| formula | symmetry | theory | result |
|---|---|---|---|
| Ca2AuTe | Cmcm | r2SCAN+rVV10 | Te-site Vzz 2.64 ×10²¹ V/m²; asymmetry parameter of the electric field gradient at Te 0.63 |
| Ca-Y-Zn compound CaY₂Zn₆ | P6/mmm, #191 | r²SCAN | Zn-site Vzz 8.04 ×10²¹ V/m²; asymmetry parameter of the electric field gradient at Zn 0.29; magnitude of e²qQ/h at the Zn site 23.7 MHz; highest NQR transition frequency for Zn 7.00 MHz |
| Sc-Mg compound Sc₂Mg₃ | R3̄m, #166 | r²SCAN | Sc-site Vzz 1.82 ×10²¹ V/m²; asymmetry parameter of the electric field gradient at Sc 0.00; magnitude of e²qQ/h at the Sc site 9.70 MHz; highest NQR transition frequency for Sc 2.08 MHz |
| La-Y-Au compound LaY₂Au₆ | Immm, #71 | r²SCAN | La-site Vzz -4.49 ×10²¹ V/m²; magnitude of e²qQ/h at the La site 22.4 MHz; highest NQR transition frequency for La 4.75 MHz; Y-site Vzz 1.94 ×10²¹ V/m²; asymmetry parameter of the electric field gradient at Y 0.29 |
| La-Cu-Zn compound LaCuZn | P6̄m2, #187 | r²SCAN | La-site Vzz 2.89 ×10²¹ V/m²; asymmetry parameter of the electric field gradient at La 0.00; magnitude of e²qQ/h at the La site 14.4 MHz; highest NQR transition frequency for La 3.08 MHz; Cu-site Vzz 7.83 ×10²¹ V/m²; asymmetry parameter of the electric field gradient at Cu 0.00 |
| Nb3CuC | Cmcm | r²SCAN | Cu-site Vzz -4.50 ×10²¹ V/m²; asymmetry parameter of the electric field gradient at Cu 0.69; magnitude of e²qQ/h at the Cu site 23.9 MHz; highest NQR transition frequency for Cu 12.9 MHz; C-site Vzz -0.27 ×10²¹ V/m²; asymmetry parameter of the electric field gradient at C 0.13 |
| Hf-In compound Hf₂In₅ | P4/mbm, #127 | r²SCAN | Hf-site Vzz -16.8 ×10²¹ V/m²; asymmetry parameter of the electric field gradient at Hf 0.51; magnitude of e²qQ/h at the Hf site 1366 MHz; highest NQR transition frequency for Hf 285 MHz |
| Sc-Fe-Zn compound Sc₃Fe₂Zn | P4/mmm, #123 | r²SCAN | Fe-site Vzz 2.94 ×10²¹ V/m²; asymmetry parameter of the electric field gradient at Fe 0.00; Zn-site Vzz -0.43 ×10²¹ V/m²; asymmetry parameter of the electric field gradient at Zn 0.00; magnitude of e²qQ/h at the Zn site 1.27 MHz; highest NQR transition frequency for Zn 0.381 MHz |
| Br₃FGe₂ | C2/m, #12 | r2SCAN+rVV10 | F-site Vzz 11.4 ×10²¹ V/m²; asymmetry parameter of the electric field gradient at F 0.26 |
| BrF₂HPb | P2₁/m, #11 | r²SCAN | Br-site Vzz -7.68 ×10²¹ V/m²; asymmetry parameter of the electric field gradient at Br 0.72; magnitude of e²qQ/h at the Br site 57.3 MHz; highest NQR transition frequency for Br 31.1 MHz |
| glaserite-type BaMgNa₂O₈P₂ | P3̄m1, #164 | r²SCAN | Na-site Vzz -0.037 ×10²¹ V/m²; asymmetry parameter of the electric field gradient at Na 0.00; magnitude of e²qQ/h at the Na site 0.093 MHz; highest NQR transition frequency for Na 0.046 MHz; Ba-site Vzz -13.0 ×10²¹ V/m²; asymmetry parameter of the electric field gradient at Ba 0.00 |
| YHfSbO6 | P-31c | r²SCAN | Y-site Vzz 0.027 ×10²¹ V/m²; asymmetry parameter of the electric field gradient at Y 0.00; Hf-site Vzz 18.4 ×10²¹ V/m²; asymmetry parameter of the electric field gradient at Hf 0.00; magnitude of e²qQ/h at the Hf site 1501 MHz; highest NQR transition frequency for Hf 322 MHz |